According to r2SCAN+rVV10, CuC₂NH₂Br (P-1, triclinic) has an interlayer distance in the bulk crystal of 5.92 Å and a minimum interatomic separation between neighbouring layers of 2.78 Å.